Calculations on BaMg<sub>2</sub>P<sub>2</sub>O<sub>8</sub> (R-3, No. 148) with GGA-PBEsol yield a polarization-averaged long-wavelength refractive index of 1.714 and a birefringence Δn (n<sub>e</sub> − n<sub>o</sub>) of -0.003.